First-principles data

formula	space group	functional	result
BaTm2ZnO5	Pnma	revPBE+D3	cell volume V 482.4 Å³; number of atoms in the cell 36
Ag	Fm-3m	revPBE	cell volume V (4 atoms) 73.61 Å³; volume per atom 18.40 Å³
Zr6RuZn2	#190	r²SCAN	cell volume V (Z = 2) 362.0 Å³
orthorhombic PbBr2	-	GGA-PBEsol	cell volume V (12 atoms) 357.5 Å³
NiAl3	#194	HSE	cell volume V (Z = 2) 113.7 Å³
BiZn6Al6Ir5O24	#164	r²SCAN	cell volume V (42 atoms) 452.3 Å³
Pb8In15GaO40	#8	r²SCAN	cell volume V (128 atoms) 1898 Å³; volume per atom 14.83 Å³
AgPtPS2	Cmc21	HSE	cell volume V 365.4 Å³; number of atoms in the cell 20; volume per atom 18.27 Å³
Sn3Si7	Imm2	GFN1-xTB (tight binding)	cell volume V 498.1 Å³; number of atoms in the cell 20
CuPt-ordered In2PAs	-	DFT-LDA	cell volume V (hexagonal axes, 12 atoms) 314.9 Å³; volume per atom 26.25 Å³
CoAu3Al6	#156	GGA-PBEsol	cell volume V (10 atoms) 161.9 Å³
In4GaAsBi4	#44	GGA-PBEsol	cell volume V (20 atoms) 691.9 Å³
Nb2H	#21	SOGGA	cell volume V (Z = 2) 75.63 Å³
YZn4Ge2	R-3m	r²SCAN	cell volume V (hexagonal axes) 368.3 Å³; number of formula units Z 3; volume per atom 17.54 Å³
BaAs2	#191	PET-MAD-S 1.6 (machine-learned potential)	cell volume V (3 atoms) 85.88 Å³
NaLaMgTeO6	#4	r²SCAN	cell volume V (20 atoms) 242.8 Å³